LiNbS₂ in No. 187 | PBEsol+DMFT | largest screened d-shell local moment in the paramagnetic phase 0.000 μ_B | max. instantaneous d moment 1.655 μ_B
Cl₆InPd in No. 2 | PBEsol+DMFT | largest screened d-shell local moment in the paramagnetic phase 0.615 μ_B | max. instantaneous d moment 1.129 μ_B
CoAgCu5 in R3m | PBEsol+DMFT | largest screened d-shell local moment in the paramagnetic phase 1.060 μ_B | max. instantaneous d moment 1.681 μ_B | ratio of the quasiparticle effective mass to the band mass 2.549
IrNb in No. 123, Sc(Nb) defect, substituted fraction x = 1/16 | PBEsol+DMFT | largest screened d-shell local moment in the paramagnetic phase 0.128 μ_B | max. instantaneous d moment 1.720 μ_B
Fe3Si in Fm-3m, -0.8% uniaxial strain along [001] | PBEsol+DMFT | largest screened d-shell local moment in the paramagnetic phase 2.344 μ_B | max. instantaneous d moment 2.610 μ_B
Ta₄Ti in No. 166 | PBEsol+DMFT | largest screened d-shell local moment in the paramagnetic phase 0.216 μ_B | max. instantaneous d moment 1.616 μ_B | ratio of the quasiparticle effective mass to the band mass 1.058
Cu₂NiS₄Si in No. 121 | PBEsol+DMFT (remark: not the ground state) | largest screened d-shell local moment in the paramagnetic phase 0.648 μ_B | max. instantaneous d moment 1.047 μ_B | ratio of the quasiparticle effective mass to the band mass 1.627
MnCo2Sn in Fm-3m | PBEsol+DMFT | largest screened d-shell local moment in the paramagnetic phase 3.513 μ_B | max. instantaneous d moment 3.670 μ_B
HfRu2Sb2 in I4/mmm | PBEsol+DMFT | largest screened d-shell local moment in the paramagnetic phase 0.048 μ_B | max. instantaneous d moment 1.411 μ_B | ratio of the quasiparticle effective mass to the band mass 1.082
C₅CrSi₃Ti in No. 156, under biaxial strain of +1% in the (0001) plane | PBEsol+DMFT | largest screened d-shell local moment in the paramagnetic phase 1.849 μ_B | max. instantaneous d moment 2.450 μ_B
C₃Hf₂Nb in No. 12 | PBEsol+DMFT | largest screened d-shell local moment in the paramagnetic phase 0.074 μ_B | max. instantaneous d moment 1.648 μ_B | ratio of the quasiparticle effective mass to the band mass 1.034
AlNi₂ in No. 140 | PBEsol+DMFT | largest screened d-shell local moment in the paramagnetic phase 0.097 μ_B | max. instantaneous d moment 0.970 μ_B | ratio of the quasiparticle effective mass to the band mass 1.448
Fe7Pt9 in I4/mmm | PBEsol+DMFT (remark: not the ground state) | largest screened d-shell local moment in the paramagnetic phase 2.841 μ_B | max. instantaneous d moment 2.994 μ_B
half-Heusler ErNiSb in No. 216, under biaxial strain of +1% in the (110) plane | PBEsol+DMFT | largest screened d-shell local moment in the paramagnetic phase 0.016 μ_B | max. instantaneous d moment 0.952 μ_B
S₄Se₂Ti₃ in No. 8 | PBEsol+DMFT | largest screened d-shell local moment in the paramagnetic phase 0.053 μ_B | max. instantaneous d moment 1.457 μ_B | ratio of the quasiparticle effective mass to the band mass 1.081
Ca6Fe2O in Fm-3m | PBEsol+DMFT | largest screened d-shell local moment in the paramagnetic phase 2.964 μ_B | max. instantaneous d moment 2.999 μ_B
Na2AlNiO4 in P2/m, at 6 GPa | PBEsol+DMFT (remark: not the ground state) | largest screened d-shell local moment in the paramagnetic phase 0.962 μ_B | max. instantaneous d moment 1.366 μ_B
As₂Ba₃Ni₂O₁₂Sr in No. 115 | PBEsol+DMFT | largest screened d-shell local moment in the paramagnetic phase 0.710 μ_B | max. instantaneous d moment 1.426 μ_B | ratio of the quasiparticle effective mass to the band mass 2.530
Ga₄V₂Zr(101) slab in No. 139, slab thickness = 4.0 Å | PBEsol+DMFT | largest screened d-shell local moment in the paramagnetic phase 0.978 μ_B | max. instantaneous d moment 2.117 μ_B | ratio of the quasiparticle effective mass to the band mass 1.656
Ag₃Co₂Ni in No. 156 | PBEsol+DMFT | largest screened d-shell local moment in the paramagnetic phase 1.575 μ_B | max. instantaneous d moment 1.849 μ_B
InMnPd₂ in No. 225, under biaxial strain of +0.75% in the (001) plane | PBEsol+DMFT | largest screened d-shell local moment in the paramagnetic phase 4.024 μ_B | max. instantaneous d moment 4.101 μ_B
TaFe4Zn in F-43m | PBEsol+DMFT | largest screened d-shell local moment in the paramagnetic phase 0.844 μ_B | max. instantaneous d moment 1.927 μ_B | ratio of the quasiparticle effective mass to the band mass 2.168
L12 FeNi₃ in No. 221, Ge(Fe) defect, substituted fraction x = 1/8 | PBEsol+DMFT | largest screened d-shell local moment in the paramagnetic phase 2.564 μ_B | max. instantaneous d moment 2.778 μ_B
CoLiSe₂ in No. 166 | PBEsol+DMFT | largest screened d-shell local moment in the paramagnetic phase 0.027 μ_B | max. instantaneous d moment 1.293 μ_B
Cs2NiTeO6 in P-3m1 | PBEsol+DMFT | largest screened d-shell local moment in the paramagnetic phase 0.031 μ_B | max. instantaneous d moment 1.180 μ_B
Ni₂P₂Zr in No. 139, under biaxial strain of -1% in the (100) plane | PBEsol+DMFT | largest screened d-shell local moment in the paramagnetic phase 0.000 μ_B | max. instantaneous d moment 0.950 μ_B | ratio of the quasiparticle effective mass to the band mass 1.071
D03 Fe₃Ga in No. 225, Sc(Ga) defect, dopant: Sc, 12.5% | PBEsol+DMFT | largest screened d-shell local moment in the paramagnetic phase 2.377 μ_B | max. instantaneous d moment 2.648 μ_B
Pd2GeO6 in C2/m | PBEsol+DMFT | largest screened d-shell local moment in the paramagnetic phase 0.037 μ_B | max. instantaneous d moment 1.109 μ_B
Ge₃NiPt₂Zr₃ in No. 156 | PBEsol+DMFT | largest screened d-shell local moment in the paramagnetic phase 0.034 μ_B | max. instantaneous d moment 1.018 μ_B
C₇Ta₅V₂ in No. 166, P(C) defect (site 4 of 4), dopant: P, 14.3% | PBEsol+DMFT | largest screened d-shell local moment in the paramagnetic phase 0.291 μ_B | max. instantaneous d moment 1.831 μ_B
Au2CrO2 in P-3m1, +1% biaxial strain in the (0001) plane, other dimensions held | PBEsol+DMFT | largest screened d-shell local moment in the paramagnetic phase 2.846 μ_B | max. instantaneous d moment 3.020 μ_B
Cr₂Hf₅N₃ in No. 166 | PBEsol+DMFT | largest screened d-shell local moment in the paramagnetic phase 3.614 μ_B | max. instantaneous d moment 3.866 μ_B